Calculated properties

cubic Na(100) on cubic YMg(100)
functional: r²SCAN+rVV10
ideal work of separation (W_sep): 0.814 J/m^2
minimum distance across the interface d_min: 3.55 angstrom
V_CPD: -0.331 eV

monoclinic Pd5B2(11-1) on monoclinic ZrTe3(001)
functional: r²SCAN+rVV10
ideal work of separation (W_sep): 1.18 J/m^2
minimum distance across the interface d_min: 2.60 angstrom
V_CPD: -0.20 eV

tetragonal Nb4O5(100) on orthorhombic Ti9Se2(010)
functional: r²SCAN+rVV10
ideal work of separation (W_sep): 2.71 J/m^2
minimum distance across the interface d_min: 1.88 angstrom
V_CPD: 0.0517 eV

Fm-3m KCl(100) on Immm CsO(010)
functional: r²SCAN+rVV10
ideal work of separation (W_sep): 0.371 J/m^2
minimum distance across the interface d_min: 2.51 angstrom
interface dipole barrier: 0.317 eV

baddeleyite-type HfO2(001) with a Rh(001) overlayer
functional: r²SCAN+rVV10
remark: this method failed a lab check: a work of adhesion's change between two substrates
separation work: 1.75 J/m^2
W_ad (capped at 2γ_metal): 1.75 J/m^2
contact angle: 116 °

orthorhombic NiSb2(101) on cubic GaSb(110)
functional: r²SCAN+rVV10
remark: this method failed a lab check: work of separation
ideal work of separation (W_sep): 0.952 J/m^2

Fm-3m LiI(100) on Pnma SrCaGe(100)
functional: r²SCAN+rVV10
ideal work of separation (W_sep): 0.469 J/m^2
minimum distance across the interface d_min: 2.54 angstrom
interface dipole barrier: 0.530 eV

cubic BAs(111)B on trigonal InSiTe3(0001)
functional: r²SCAN+rVV10
ideal work of separation (W_sep): 0.47 J/m^2
minimum distance across the interface d_min: 3.50 angstrom

R3m NiS(11-20) on Pa-3 CuS2(100)
functional: r²SCAN+rVV10
ideal work of separation (W_sep): 0.47 J/m^2
minimum distance across the interface d_min: 2.18 angstrom
V_CPD: 0.06 eV

rhombohedral CaPdF6(01-12) on cubic Cu3VSe4(110)
functional: r²SCAN+rVV10
ideal work of separation (W_sep): 0.605 J/m^2
minimum distance across the interface d_min: 1.94 angstrom
interface dipole barrier: 1.81 eV

cubic Li2S(110) on tetragonal CuInS2(110)
functional: r²SCAN+rVV10
ideal work of separation (W_sep): 1.19 J/m^2
minimum distance across the interface d_min: 2.35 angstrom
interface dipole barrier: -1.12 eV

cubic CdS(110) on orthorhombic SrN6(011)
functional: r²SCAN+rVV10
ideal work of separation (W_sep): 0.575 J/m^2
minimum distance across the interface d_min: 2.37 angstrom
interface dipole barrier: 0.212 eV

trigonal SnS2(0001) on rhombohedral Bi2Te2Se(0001)
functional: r²SCAN+rVV10
ideal work of separation (W_sep): 0.22 J/m^2
minimum distance across the interface d_min: 3.58 angstrom
interface dipole barrier: 0.17 eV

rhombohedral RbTmS2(0001) on tetragonal AgGaSe2(101)
functional: r²SCAN+rVV10
ideal work of separation (W_sep): 0.225 J/m^2
minimum distance across the interface d_min: 3.35 angstrom
interface dipole barrier: -2.60 eV

orthorhombic Pd3S(001) on hexagonal AlN(11-20)
functional: r²SCAN+rVV10
remark: this method failed a lab check: work of separation
ideal work of separation (W_sep): 1.69 J/m^2

Cr(110) on VSi-ended V3Si(001) (A15 structure)
functional: r²SCAN+rVV10
separation work: 4.38 J/m^2
W_ad (capped at 2γ_metal): 4.38 J/m^2
interface spacing: 2.12 angstrom

cubic Rh(111) on hexagonal Ho(0001)
functional: r²SCAN+rVV10
ideal work of separation (W_sep): 4.91 J/m^2
minimum distance across the interface d_min: 2.43 angstrom
V_CPD: 1.83 eV

tetragonal Ta2Se(001) on cubic HoN(100)
functional: r²SCAN+rVV10
remark: this method failed a lab check: work of separation
ideal work of separation (W_sep): 0.63 J/m^2

cubic SrN2O6(100) on orthorhombic NaMgF3(101)
functional: r²SCAN+rVV10
ideal work of separation (W_sep): 0.634 J/m^2
minimum distance across the interface d_min: 2.13 angstrom
interface dipole barrier: 0.827 eV

B-ended TiB2(0001) with a Ga(010) overlayer
functional: r²SCAN+rVV10
separation work: 2.97 J/m^2
contact angle: 0 °
interface spacing: 1.97 angstrom

cubic Cr(100) on cubic Si(100)
functional: r²SCAN+rVV10
remark: this method failed a lab check: work of separation
ideal work of separation (W_sep): 2.82 J/m^2

cubic ZnS(110) on cubic FeSi(110)
functional: r²SCAN+rVV10
ideal work of separation (W_sep): 1.24 J/m^2
minimum distance across the interface d_min: 2.12 angstrom
interface dipole barrier: -0.399 eV

R-3m NaScO2(0001) on R-3m YOF(0001)
functional: r²SCAN+rVV10
ideal work of separation (W_sep): 0.30 J/m^2
minimum distance across the interface d_min: 2.35 angstrom
interface dipole barrier: -0.07 eV

orthorhombic NiB(111) on hexagonal La(0001)
functional: r²SCAN+rVV10
ideal work of separation (W_sep): 3.10 J/m^2
minimum distance across the interface d_min: 2.74 angstrom
V_CPD: 1.94 eV